First-principles data

r2SCAN predicts that Mg6Rh2Pt (P-3m1) (-1% biaxial strain in the (0001) plane) has a reflectance at 589 nm of 56.20 %, a refractive index at 589 nm of 2.208, an extinction coefficient at 589 nm of 3.142, a refractive index at 193 nm of 0.990 and an extinction coefficient at 193 nm of 1.641.

rev-vdW-DF2 predicts that AlIn5N5As (P-6m2) has a reflectance at 589 nm of 36.75 %, a refractive index at 589 nm of 3.243, an extinction coefficient at 589 nm of 1.583, a refractive index at 193 nm of 1.472 and an extinction coefficient at 193 nm of 1.905.

rMS-RPBEl gives Ag4Ge (P4/nbm) a reflectance at 589 nm of 66.78 %, a refractive index at 589 nm of 2.595, an extinction coefficient at 589 nm of 4.281, a refractive index at 193 nm of 0.965 and an extinction coefficient at 193 nm of 1.517.

r2SCAN predicts that TiIr (Pm-3m) has a reflectance at 589 nm of 42.34 %, an extinction coefficient at 589 nm of 1.901 and a refractive index at 193 nm of 1.084.